First-principles data

P-type conduction in ordered Ga₀.₈₇₅Al₀.₁₂₅P [F4̄3m] was studied in r2SCAN + SOC, where its maximum power factor divided by relaxation time at 300 K equals 16 ×10¹⁰ W/(m K² s), its maximum power factor divided by relaxation time at 600 K equals 45 ×10¹⁰ W/(m K² s) and its maximum power factor divided by relaxation time at 900 K equals 78 ×10¹⁰ W/(m K² s).
P-type conduction in LaRbF₄ [Pnma] was studied in r2SCAN + SOC (remark: The holes are so heavy that they may hop rather than move in bands, which the calculation assumes), where its maximum power factor divided by relaxation time at 300 K equals 6.5 ×10¹⁰ W/(m K² s), its maximum power factor divided by relaxation time at 600 K equals 6.0 ×10¹⁰ W/(m K² s) and its maximum power factor divided by relaxation time at 900 K equals 5.4 ×10¹⁰ W/(m K² s).
Within r2SCAN + SOC, negative charge carriers (e⁻) in tetragonal SiS₂ is found to have a maximum S²σ/τ at 300 K for abs(S) ≥ 100 μV/K of 9.4 ×10¹⁰ W/(m K² s).
P-type conduction in hexagonal Cu₃P was studied in r2SCAN + SOC (remark: The undoped crystal's own electrons and holes change the coefficient by 10 μV/K or more up to 10²¹ per cm³ at 300 K, up to 10²¹ at 600 K and up to 10²¹ at 900 K, and the second set's often at heavier doping and lower temperature too. Those values hang on the overlap, and on giving electrons and holes the same relaxation time. r2SCAN can close a real gap), where its maximum power factor divided by relaxation time at 300 K equals 10 ×10¹⁰ W/(m K² s), its maximum power factor divided by relaxation time at 600 K equals 22 ×10¹⁰ W/(m K² s) and its maximum power factor divided by relaxation time at 900 K equals 31 ×10¹⁰ W/(m K² s).
Within HSE06 + SOC, negative charge carriers (e⁻) in AgTlS [Pnma] is found to have a maximum S²σ/τ at 300 K for abs(S) ≥ 100 μV/K of 3.9 ×10¹⁰ W/(m K² s), a maximum S²σ/τ at 600 K for abs(S) ≥ 100 μV/K of 9.2 ×10¹⁰ W/(m K² s) and a maximum S²σ/τ at 900 K for abs(S) ≥ 100 μV/K of 40 ×10¹⁰ W/(m K² s).
Holes in Ca3Si2O7 [Ima2] was studied in r2SCAN + SOC (remark: The holes are so heavy that they may hop rather than move in bands, which the calculation assumes), where its maximum power factor divided by relaxation time at 300 K equals 4.8 ×10¹⁰ W/(m K² s), its maximum power factor divided by relaxation time at 600 K equals 6.4 ×10¹⁰ W/(m K² s) and its maximum power factor divided by relaxation time at 900 K equals 7.1 ×10¹⁰ W/(m K² s).
Negative charge carriers (e⁻) in SnMgAg₂Se₄ [I4̄] was studied in r2SCAN + SOC (remark: The undoped crystal's own electrons and holes change the coefficient by 10 μV/K or more up to 10¹⁸ per cm³ at 900 K, and the second set's often at heavier doping and lower temperature too. Those values hang on the gap, and on giving electrons and holes the same relaxation time. r2SCAN usually makes a gap too narrow. HSE06 gives these bands a gap of 1.27 eV), where its maximum power factor divided by relaxation time at 300 K equals 1.3 ×10¹⁰ W/(m K² s), its maximum power factor divided by relaxation time at 600 K equals 3.6 ×10¹⁰ W/(m K² s) and its maximum power factor divided by relaxation time at 900 K equals 9.2 ×10¹⁰ W/(m K² s).
Holes in Ba2ZnGe2OS6 [P-421m] was studied in r2SCAN + SOC, where its maximum power factor divided by relaxation time at 300 K equals 13 ×10¹⁰ W/(m K² s).
P-type conduction in Sr(ClO₄)₂·4H₂O [P1̄] was studied in r2SCAN + SOC (remark: The holes are so heavy that they may hop rather than move in bands, which the calculation assumes), where its maximum power factor divided by relaxation time at 300 K equals 2.9 ×10¹⁰ W/(m K² s), its maximum power factor divided by relaxation time at 600 K equals 3.3 ×10¹⁰ W/(m K² s) and its maximum power factor divided by relaxation time at 900 K equals 3.2 ×10¹⁰ W/(m K² s).
Within r2SCAN + SOC, negative charge carriers (e⁻) in SnSe₂ [Fd3̄m] (remark: The undoped crystal's own electrons and holes change the coefficient by 10 μV/K or more up to 10¹⁸ per cm³ at 600 K and up to 10¹⁹ at 900 K, and the second set's often at heavier doping and lower temperature too. Those values hang on the gap, and on giving electrons and holes the same relaxation time. r2SCAN usually makes a gap too narrow. HSE06 gives these bands a gap of 0.92 eV) is found to have a maximum power factor divided by relaxation time at 300 K of 8.2 ×10¹⁰ W/(m K² s), a maximum power factor divided by relaxation time at 600 K of 22 ×10¹⁰ W/(m K² s) and a maximum power factor divided by relaxation time at 900 K of 39 ×10¹⁰ W/(m K² s).
P-type conduction in V₄Ag₂CaO₁₂ [P4/nbm] was studied in r2SCAN + SOC (remark: The holes are so heavy that they may hop rather than move in bands, which the calculation assumes), where its maximum power factor divided by relaxation time at 300 K equals 4.5 ×10¹⁰ W/(m K² s).
Within HSE06 + SOC, p-type conduction in BiAgBaTe₃ [P2₁/m] is found to have a maximum power factor divided by relaxation time at 300 K of 8.6 ×10¹⁰ W/(m K² s), a maximum power factor divided by relaxation time at 600 K of 12 ×10¹⁰ W/(m K² s) and a maximum power factor divided by relaxation time at 900 K of 14 ×10¹⁰ W/(m K² s).
Negative charge carriers (e⁻) in Al₂MgSi₆O₁₆ [P1] was studied in r2SCAN + SOC, where its maximum power factor divided by relaxation time at 300 K equals 3.0 ×10¹⁰ W/(m K² s), its maximum power factor divided by relaxation time at 600 K equals 8.4 ×10¹⁰ W/(m K² s) and its maximum power factor divided by relaxation time at 900 K equals 15 ×10¹⁰ W/(m K² s).
P-type conduction in kesterite SnZnAg₂S₄ was studied in HSE06 + SOC, where its maximum power factor divided by relaxation time at 300 K equals 11 ×10¹⁰ W/(m K² s), its maximum power factor divided by relaxation time at 600 K equals 33 ×10¹⁰ W/(m K² s) and its maximum power factor divided by relaxation time at 900 K equals 52 ×10¹⁰ W/(m K² s).
Within r2SCAN + SOC, negative charge carriers (e⁻) in Al₂GaTe₃ [C2/m] is found to have a maximum S²σ/τ at 300 K for abs(S) ≥ 100 μV/K of 17 ×10¹⁰ W/(m K² s).
Negative charge carriers (e⁻) in Sr₆TeSe₅ [C2/m] was studied in HSE06 + SOC, where its maximum power factor divided by relaxation time at 300 K equals 10 ×10¹⁰ W/(m K² s), its maximum power factor divided by relaxation time at 600 K equals 27 ×10¹⁰ W/(m K² s) and its maximum power factor divided by relaxation time at 900 K equals 45 ×10¹⁰ W/(m K² s).